Simulation summary

Task: estimate the TM result for HfSnPtSe6 [R3] (at 3 GPa).
Answer: theoretical energy band gap 0.49 eV